1. Na as an interstitial at the interface of Si on Si0.75Ge0.25(001), 1.66×10¹⁴ per cm²: DFT-r2SCAN (remark: the alloy is an ordered stand-in) interfacial segregation energy relative to bulk Si<sub>0.75</sub>Ge<sub>0.25</sub> 0.01 eV, interface segregation energy E<sub>seg</sub> with respect to bulk Si -0.15 eV, partition energy ΔE (in Si − in Si<sub>0.75</sub>Ge<sub>0.25</sub>) 0.16 eV
2. C substituting for Si at the Pt<sub>2</sub>Si(001)/Si(001) interface, at a coverage of 0.84 × 10¹⁴ atoms cm⁻²: DFT-r2SCAN (remark: another sort of site lies lower; the contact is strongly strained; the reference site may not be converged; an idealized interface; this method failed its lab check) interface segregation energy E<sub>seg</sub> with respect to bulk Si -0.42 eV, interfacial segregation energy relative to bulk Pt<sub>2</sub>Si -4.08 eV